First-principles data

Compound & Space group & System & Method & Remark & Result \\
\hline
Cr2Mn3Al & P4/mmm, No. 123 & (001) in-plane biaxial strain of -1.5% & r²SCAN & - & density of states within about 0.2 eV of the Fermi level 0.495 states/eV per atom; energy relative to the unstrained cell 8.724 meV/atom; mean in-plane stress, positive in tension -8.493 GPa \\
C14H13NO4 & Pc, No. 7 & - & r2SCAN+rVV10 & - & elastic constant (C44) 3.9 GPa; elastic constant (C55) 6.2 GPa; elastic constant (C66) 8.5 GPa; elastic constant (C15) 1.1 GPa; elastic constant (C25) 0.5 GPa; elastic constant (C35) 1.1 GPa \\
NiGaF5 & I-42d, No. 122 & - & r2SCAN+U & - & theoretical band gap 5.15 eV \\
Cu2Ge & P4/nmm, No. 129 & - & r²SCAN & - & plasma frequency 8.10 eV; rms Fermi velocity 10.0 ×10⁵ m/s; resistivity times mean free path 7.77 ×10⁻¹⁶ Ω m²; lowest plasma frequency 7.15 eV; highest plasma frequency 8.53 eV; resistivity times mean free path along best axis 7.05 ×10⁻¹⁶ Ω m² \\
Rb2HfTeO6 & Fm-3m, No. 225 & - & HSE06 & - & theoretical least direct gap 4.01 eV; theoretical band gap with spin-orbit coupling 3.98 eV; theoretical least direct gap with spin-orbit coupling 4.02 eV \\
Ta12O29(20-1) surface & C2/m, No. 12 & top layer O (out of TaO), then Ta (out of TaO2), 2 O (out of TaO2), Ta (out of TaO) and 2 O & r²SCAN & - & outer atoms move out from slab middle (O) -0.04 Å \\
MnRhPtGa & I-4m2, No. 119 & - & r²SCAN & - & field gradient Vzz (Ga) -0.69 ×10²¹ V/m²; field gradient's asymmetry (Ga) 0.00; quadrupole coupling size (Ga) 2.84 MHz; highest NQR line (Ga) 1.42 MHz \\
Li2HgSnS2Te2 & C2, No. 5 & - & HSE06 & - & theoretical band gap 1.90 eV \\
CaVScO4 & P21/c, No. 14 & random-alloy phase & r2SCAN+U & - & mean nearest neighbour distances (V–O) 2.06 Å; mean nearest neighbour distances (Sc–O) 2.11 Å \\
Ga2Al4P5As & Cm, No. 8 & - & LDA & doubtful & mean electron effective mass 0.33 m_e \\
Ag3(CO3)2 & P-1 & at 300 K & r2SCAN+rVV10 & - & lattice thermal conductivity (a) 1.1 W/(m K); lattice thermal conductivity (b) 1.0 W/(m K); lattice thermal conductivity (c) 2.1 W/(m K) \\
LaPdGa & Pnma, No. 62 & neutral missing gallium atom, Ga-rich conditions & r²SCAN & - & formation energy 1.72 eV \\
Mg5(BO3)3F & Pnma, No. 62 & self-trapped hole (STH) & r²SCAN & - & trapping energy 0.96 eV; level above valence band 2.46 eV; distortion energy 1.50 eV; hopping barrier 0.56 eV \\
Zn4BeS5 & I-4m2, No. 119 & lithium incorporated on the beryllium sublattice & HSE06 & further charges may be stable & transition level above valence band (0/-1) 0.14 eV; transition level below conduction band (0/-1) 3.61 eV \\
YZnIn2 & P4/mmm & - & r²SCAN & - & shear modulus 46.0 GPa; Young's modulus 112 GPa; Poisson ratio 0.22; density 7.13 g/cm³; hydrostatic bulk modulus 66.9 GPa; universal anisotropy index 0.05 \\
CH6MnN10 & P21/c & - & r²SCAN & - & mean spins with what they induce (Mn) 4.92 μB \\
Ta5W4Ru & P4/mmm, No. 123 & - & GGA-PBEsol & - & bulk modulus 268 GPa \\
Ho4Mn4In7 & I4/mmm, No. 139 & - & GGA-PBE & - & volume 22.7 Å³/atom \\
SrTiO3 & R-3c, No. 167 & titanium-on-strontium antisite defect & r2SCAN with HSE06 band edges & further charges may be stable; By its imaginary polar vibration the perfect crystal would distort at 0 K, and these numbers are for the undistorted form & zero phonon line (hole capture at charge +1) 2.70 eV; relaxation energy (hole capture at charge +1) 0.85 eV; mean phonon energy (hole capture at charge +1) 66 meV; lower bound on the Huang Rhys factor (hole capture at charge +1) 13.0; classical barrier to nonradiative capture (hole capture at charge +1) 1.00 eV; emission peak if radiative (hole capture at charge +1) 1.85 eV \\
ZnInGaTe2Se2 & C2, No. 5 & - & r2SCAN+rVV10 & - & nearest neighbours (Ga–Se) 2.43 Å; nearest neighbours (Zn–Se) 2.47 Å; nearest neighbours (Ga–Te) 2.61 Å; nearest neighbours (In–Se) 2.62 Å \\
SmZnSb2 & C2221, No. 20 & - & r2SCAN, with independent particles & - & film's extinction coefficient k at 365 nm 2.70; film's refractive index n at 365 nm 2.86 \\
Ni(CH3O2N2)2·2H2O & C2/c, No. 15 & - & r2SCAN+U+rVV10 & - & electron mass (along a) 17 m_e; electron mass (along b) 33 m_e \\
CdSnSbP & Cc & - & r2SCAN+rVV10 & - & formation energy -0.09 eV/atom \\
TaZn3Ga3 & R-3m & - & r²SCAN & - & resistivity times mean free path along worst axis 20.0 ×10⁻¹⁶ Ω m² \\
FeGa2O4 & I41/amd & - & r2SCAN+U & - & hole mass (in the ab plane) 3.7 m_e; hole mass (along c) 4.3 m_e \\
CuOsCl6 & C2/m, No. 12 & - & r2SCAN+U+rVV10 & - & formation energy -0.64 eV/atom \\
CdTe & - & chlorine-chlorine pair (Cl_Te–Cl_Te) & HSE06 & the host may rearrange around Cl_Te–Cl_Te(0) & transition level above valence band (+2/0) 1.30 eV; transition level below conduction band (+2/0) 0.21 eV \\
Ba(O2)3 & C2/c, No. 15 & - & r²SCAN & - & mean electron effective mass 4.80 m_e \\
Ga2Te5(101) with an In4Se3(100) overlayer & - & - & r2SCAN+rVV10 & - & work of separation 0.66 J/m²; shortest distance across 2.46 Å; interface dipole 0.30 eV \\
NaAgSn2Br6 & R3, No. 146 & - & r2SCAN+rVV10 & - & energy above hull 39 meV/atom; cohesive energy 2.92 eV/atom; density 4.44 g/cm³; formation energy with spin-orbit coupling -0.899 eV/atom \\
V3Cr2 & I4/mmm, No. 139 & - & r²SCAN & - & density 6.75 g/cm³; energy above competing phases 19 meV/atom; cohesive energy 4.18 eV/atom; states at Fermi level 0.96 per eV per atom \\
Pt3Au6Zn2Hg & Cmm2, No. 35 & - & r2SCAN+D3(BJ) & - & formation energy -0.13 eV/atom \\